Calculated properties

We ran r²SCAN+DMFT at 600 K with a fixed double counting, paramagnetic, with an assumed rate for phonons on Cr2Te3 (space group P-31c) (remark: sensitive to the assumed scattering) and found that its thermoelectric power calculated within DMFT at 600 K is 14.3 μV K⁻¹.